CuRh$_2$Sr$_3$ (No. 167) | DFT-r2SCAN | mean Bader charge (Sr): 1.26 e | mean Bader charge (Rh): -1.48 e | mean Bader charge (Cu): -0.82 e
Al$_8$Co$_3$Cu$_2$ (No. 65) | DFT-r2SCAN | mean Bader charge (Co): -2.89 e | mean Bader charge (Cu): -2.46 e | mean Bader charge (Al): 1.70 e
Nb$_4$Pd$_2$Ta$_5$ (No. 12) | DFT-r2SCAN | mean Bader charge (Ta): 0.23 e | mean Bader charge (Nb): 0.35 e | mean Bader charge (Pd): -1.27 e
CrPt$_5$Sb (No. 123) | DFT-r2SCAN | mean Bader charge (Cr): 1.19 e | mean Bader charge (Pt): -0.43 e | mean Bader charge (Sb): 0.95 e
PbPo$_3$Sn$_2$ (No. 71) | r²SCAN+rVV10 | mean Bader charge (Pb): 0.58 e | mean Bader charge (Sn): 0.53 e | mean Bader charge (Po): -0.55 e
CdFIO$_3$ (No. 19) | DFT-r2SCAN | mean Bader charge (Cd): 1.46 e | mean Bader charge (I): 2.75 e | mean Bader charge (O): -1.14 e | mean Bader charge (F): -0.78 e
V5Mo3 (Cmmm) | DFT-r2SCAN | mean Bader charge (V): 0.41 e | mean Bader charge (Mo): -0.68 e
thortveitite (O$_7$Sc$_2$Si$_2$) (No. 12) | DFT-r2SCAN | mean Bader charge (Sc): 2.17 e | mean Bader charge (Si): 3.34 e | mean Bader charge (O): -1.57 e
Yb3GeO (Pnma) | DFT-r2SCAN | mean Bader charge (Yb): 1.26 e | mean Bader charge (Ge): -2.27 e | mean Bader charge (O): -1.51 e
CaGeO$_4$Zn (No. 63) | DFT-r2SCAN | mean Bader charge (Ca): 1.61 e | mean Bader charge (Zn): 1.31 e | mean Bader charge (Ge): 2.43 e | mean Bader charge (O): -1.34 e
Sc$_6$Se$_8$Zr (No. 225) | DFT-r2SCAN | mean Bader charge (Sc): 1.63 e | mean Bader charge (Zr): 1.69 e | mean Bader charge (Se): -1.44 e
Mg$_3$MnO$_4$ (No. 221) | r²SCAN+U | mean Bader charge (Mg): 1.75 e | mean Bader charge (Mn): 1.46 e | mean Bader charge (O): -1.68 e